## Sn₅MgO₆ (P4mm)
DFT-r2SCAN results
direction-averaged hole mass mh (harmonic mean): 1.325 m0

## CdZn3Se2Te2 (R3m)
DFT-r2SCAN results
direction-averaged hole mass mh (harmonic mean): 0.279 m0

## Zn₂KRbSb₂ (P3̄m1)
WC results
direction-averaged hole mass mh (harmonic mean): 0.087 m0

## CsLaZnF6 (P312)
MGGAC results
remark: doubtful
direction-averaged hole mass mh (harmonic mean): 8.597 m0

## orthorhombic AgCNS, (001) in-plane biaxial strain of +2%
DFT-r2SCAN results
direction-averaged hole mass mh (harmonic mean): 0.927 m0
energy difference ΔE with respect to the unstrained lattice: 1.368 meV per atom
average in-plane stress (σxx + σyy)/2 (tensile > 0): 0.641 GPa

## Sn₂RbKO₃ (R3̄m)
DFT-r2SCAN results
direction-averaged hole mass mh (harmonic mean): 0.229 m0
median optical transition energy: 4.807 eV

## Ag₂BeSiTe₃S (P1)
DFT (LDA) results
direction-averaged hole mass mh (harmonic mean): 0.223 m0

## SiGeC2 (Cm)
GFN1-xTB (tight binding) results
direction-averaged hole mass mh (harmonic mean): 0.863 m0